r2SCAN run on Sn2OF5 (space group C2/m) finished: mean static relative permittivity εs = 12.2, mean energy ⟨ħω⟩ of the polar phonon modes = 40 meV, average phonon energy ⟨ħω⟩ = 35 meV
r2SCAN run on magnesium cadmium sulfide Mg2CdS3 (space group Fdd2) finished: mean static relative permittivity εs = 7.1, mean energy ⟨ħω⟩ of the polar phonon modes = 44 meV, average phonon energy ⟨ħω⟩ = 28 meV